Computed values

With DFT-r2SCAN, we obtain for HfSeTe (space group I2₁2₁2₁, #24) a volume of the conventional unit cell of 450.2 Å³ and a number of formula units Z of 4.

With DFT-r2SCAN, we obtain for Cd₃Zn₃SeSTe₄ (space group Cm, #8) a volume of the conventional unit cell (Z = 2) of 696.2 Å³ and a volume per atom of 29.01 Å³.

Calculations on t-zirconium dioxide with SevenNet-l3i5 (machine-learned potential) yield a volume of the conventional unit cell of 70.47 Å³, a number of formula units Z of 2 and a volume per atom of 11.74 Å³.

With OFR2, we obtain for AlScB₄ (space group Pmmm, #47) a volume of the conventional unit cell (Z = 1) of 55.26 Å³ and a volume per atom of 9.210 Å³.

With DFT-HSE06, we obtain for Zn₂AuMg (space group I4/mmm, #139) a volume of the conventional unit cell (8 atoms) of 128.4 Å³.

With PET-OMat-S (machine-learned potential), we obtain for rock-salt HfC (space group Fm-3m) a volume of the conventional unit cell of 100.2 Å³, a number of atoms in the cell of 8 and a volume per atom of 12.52 Å³.

With r²SCAN+rVV10+SOC, we obtain for In₂CaSb (space group P4/mmm, #123) a volume of the conventional unit cell (Z = 1) of 105.7 Å³.

Calculations on Cs₃H₂F (space group Immm, #71) with r²SCAN+D3(BJ)-ATM+SOC yield a volume of the conventional unit cell (Z = 2) of 355.2 Å³.

With DFT-r2SCAN, we obtain for GeNb₃S₆ (space group P6₃/mcm, #193) a volume of the conventional unit cell of 396.2 Å³, a number of atoms in the cell of 20 and a volume per atom of 19.81 Å³.

Calculations on TlCsI₂Br (space group P4/mmm, #123) with MACE-MPA-0 (machine-learned potential) yield a volume of the conventional unit cell of 236.5 Å³ and a number of formula units Z of 1.

With DFT-r2SCAN, we obtain for Ca2CdO3 (space group P-3m1) a volume of the conventional unit cell of 81.64 Å³ and a number of atoms in the cell of 6.

With DFT-PBEsol, we obtain for Na2CdSnSe4 (space group C2/m) a volume of the conventional unit cell (16 atoms) of 381.1 Å³ and a volume per atom of 23.82 Å³.

Calculations on Na2TaNbO4 (space group Pm) with DFT-r2SCAN yield a volume of the conventional unit cell (8 atoms) of 89.12 Å³.

Calculations on NiCuAl2 (space group P4/mmm) with DFT-PBEsol yield a volume of the conventional unit cell of 48.95 Å³, a number of atoms in the cell of 4 and a volume per atom of 12.24 Å³.

With WC, we obtain for LiLu2O3H (space group Immm) a volume of the conventional unit cell of 135.3 Å³ and a number of formula units Z of 2.

With DFT-r2SCAN, we obtain for PaRu2P2 (space group P-3m1) a volume of the conventional unit cell (Z = 1) of 85.60 Å³ and a volume per atom of 17.12 Å³.

Calculations on Ba₄Ti₄CN₂F₂₂ (space group P-1, #2) with r²SCANh yield a volume of the conventional unit cell of 472.6 Å³ and a number of formula units Z of 1.

Calculations on V₂NbTaSe₁₀ (space group Cm, #8) with MACE-MPA-0+D3(BJ) (machine-learned potential) yield a volume of the conventional unit cell of 751.1 Å³ and a number of formula units Z of 2.

Calculations on CsCl-type IrLu with optB86b-vdW yield a volume of the conventional unit cell (2 atoms) of 37.00 Å³ and a volume per atom of 18.50 Å³.

Calculations on Mn₄Li₃K₂O₁₀ (space group P1, #1) with r²SCAN+U yield a volume of the conventional unit cell (Z = 1) of 227.0 Å³ and a volume per atom of 11.95 Å³.

Calculations on TiRb₂Si₃O₉ (space group P6₃/m, #176) with DFT-r2SCAN yield a volume of the conventional unit cell of 412.5 Å³ and a number of formula units Z of 2.

With BLYP, we obtain for delafossite AgCoO2 (space group R-3m) a volume of the conventional unit cell (hexagonal axes, Z = 3) of 137.9 Å³ and a volume per atom of 11.49 Å³.

With DFT-PBE, we obtain for Cr₁₂Y₂Sb₇ (space group P3, #143) a volume of the conventional unit cell of 400.5 Å³, a number of formula units Z of 1 and a volume per atom of 19.07 Å³.

Calculations on spinel magnesium thioaluminate with DFT (LDA) yield a volume of the conventional unit cell (Z = 8) of 1036 Å³.

With r²SCAN+rVV10, we obtain for Rh₃AlCo₂S₈ (space group R-3m, #166) a volume of the conventional unit cell (hexagonal axes) of 709.0 Å³ and a number of formula units Z of 3.

With DFT (LDA), we obtain for Ag₃Sb (space group Pmm2, #25) a volume of the conventional unit cell (Z = 1) of 74.32 Å³.

With DFT-r2SCAN, we obtain for Ru₂La₃Si₃ (space group C2/m, #12) a volume of the conventional unit cell of 373.1 Å³, a number of formula units Z of 2 and a volume per atom of 23.32 Å³.

Calculations on ZrHf₂Ca₃Sb₆ (space group Cm, #8) with DFT-HSE06 yield a volume of the conventional unit cell (24 atoms) of 682.9 Å³.

With r²SCAN+rVV10, we obtain for CoMg₂Se₃ (space group Imm2, #44) a volume of the conventional unit cell (12 atoms) of 293.5 Å³ and a volume per atom of 24.46 Å³.

With DFT-r2SCAN, we obtain for Be₃ZnTe₄ (space group I-42m, #121) a volume of the conventional unit cell (Z = 2) of 384.3 Å³.

Calculations on Ta8WMo2 (space group C2/m) with DFT-r2SCAN yield a volume of the conventional unit cell of 380.8 Å³ and a number of atoms in the cell of 22.

Calculations on beryllium telluride (space group R-3m, #166) with rev-vdW-DF2 yield a volume of the conventional unit cell (hexagonal axes) of 281.6 Å³ and a number of atoms in the cell of 12.